Simulation summary

DFT-r2SCAN run on Ti2NpRb3O8 in P-3m1 finished: volume of the conventional unit cell (14 atoms) = 252.1 Å³, volume per atom = 18.01 Å³
PET-OMat-S (machine-learned potential) run on Pt3CoZr4Ge4 in Pm finished: cell volume = 203.6 Å³, number of formula units Z = 1, volume per atom = 16.97 Å³